Task: estimate the MACE-MPA-0 (machine-learned potential) result for HfZrVN$_3$ [P$\bar{3}$m1].
Answer: unit cell volume (Z = 2) 130.6 Å³ and volume per atom 10.88 Å³

Q: What does PBE+D3(BJ) give for TaWSe$_4$ [P$\bar{6}$m2]?
A: The unit cell volume is 122.9 Å³ and the number of formula units Z is 1.

Task: estimate the RPBE result for Ag$_2$CuSn [Pmmn].
Answer: unit cell volume 150.0 Å³, number of atoms in the cell 8 and volume per atom 18.75 Å³

Task: estimate the DFT (r2SCAN) result for Sc$_2$CuAl$_3$ [P6$_3$/mmc].
Answer: unit cell volume (12 atoms) 204.1 Å³ and volume per atom 17.01 Å³